| Compound | Space group | Theory | Result |
|---|---|---|---|
| SnCuPt2 | I4/mmm | DFT-r2SCAN | shear modulus 58 GPa; Young's modulus 158 GPa |
| RbBa4Sb3O | I4/mcm | r2SCAN+rVV10 | shear modulus 18.1 GPa; Young's modulus 44.7 GPa; Poisson ratio 0.24; density 5.11 g/cm³; hydrostatic bulk modulus 28.2 GPa; universal anisotropy index 0.12 |
| C4H6N4 | C2/c | r2SCAN+rVV10 | shear modulus 5.0 GPa; Young's modulus 13.6 GPa; Poisson ratio 0.37; density 1.55 g/cm³; hydrostatic bulk modulus 14.0 GPa; universal anisotropy index 4.1 |
| BaY2MnS5 | I4/mcm | DFT-r2SCAN | shear modulus 33.9 GPa; Young's modulus 87.2 GPa; Poisson ratio 0.28; density 4.33 g/cm³; hydrostatic bulk modulus 67.4 GPa; universal anisotropy index 0.16 |
| CaFe(NO)(CN)5·4H2O | P-1 | r2SCAN+rVV10 | shear modulus 9.7 GPa; Young's modulus 25.1 GPa; Poisson ratio 0.29; density 1.82 g/cm³; hydrostatic bulk modulus 18.9 GPa; universal anisotropy index 1.9 |
| IrZrSr2O6 | Fm-3m | DFT-r2SCAN | shear modulus 84.2 GPa; Young's modulus 219 GPa; Poisson ratio 0.30; density 7.00 g/cm³; hydrostatic bulk modulus 185 GPa; universal anisotropy index 0.75 |
| BiFe2O | I41/amd | DFT-r2SCAN | shear modulus 26 GPa; Young's modulus 71 GPa |
| Pt9Rh2Co | P4/mmm | DFT-r2SCAN | shear modulus 87.3 GPa; Young's modulus 235 GPa; Poisson ratio 0.35; density 18.9 g/cm³; hydrostatic bulk modulus 256 GPa; universal anisotropy index 0.22 |
| Ce2Te4O11Cl2 | P-1 | DFT-r2SCAN | shear modulus 16.6 GPa; Young's modulus 41.0 GPa; Poisson ratio 0.23; density 4.76 g/cm³; hydrostatic bulk modulus 17.4 GPa; universal anisotropy index 2.9 |
| RhNi2 | Cmcm | DFT-r2SCAN | shear modulus 107 GPa; Young's modulus 276 GPa; Poisson ratio 0.30; density 10.3 g/cm³; hydrostatic bulk modulus 228 GPa; universal anisotropy index 0.72 |
| KCuHfTe2S | Cmcm | r2SCAN+rVV10 | shear modulus 25 GPa; Young's modulus 62 GPa |
| KSnC2O4F | P21/c | r2SCAN+rVV10 | shear modulus 11.8 GPa; Young's modulus 29.8 GPa; Poisson ratio 0.26; density 3.41 g/cm³; hydrostatic bulk modulus 19.6 GPa; universal anisotropy index 3.1 |